With r2SCAN, we obtain for Sr2Re3O12I (P-1) (no spin) a formation energy of -2.17 eV per atom.
Calculations on cubic Li₂PtIn (F-43m, No. 216) with PBEsol yield a resistivity at 300 K of 8.8 μΩ cm.